{"formula": "orthorhombic Al7Co3Ti6", "sg": "#25", "xc": "DFT (r2SCAN)", "remark": "another spin order may be lower", "magnetic moment [μB/formula unit]": 6.66}
{"formula": "orthorhombic CdGeTe2", "sg": "#62", "xc": "r2SCAN+rVV10", "magnetic moment [μB/formula unit]": 0.00}
{"formula": "orthorhombic Zr8Mg", "sg": "#63", "xc": "DFT (r2SCAN)", "magnetic moment [μB/formula unit]": 0.00}
{"formula": "tetragonal AuFe2Y3", "sg": "#123", "xc": "DFT-PBEsol", "remark": "doubtful: the cell's symmetry or starting geometry may have kept it from a lower structure; another spin order may be lower", "magnetic moment [μB/formula unit]": 3.55}